Calculated properties

Task: estimate the r2SCAN meta-GGA result for Ca2IrCuGa (space group Imm2).
Answer: conventional cell volume 204.5 Å³, number of formula units Z 2 and volume per atom 20.45 Å³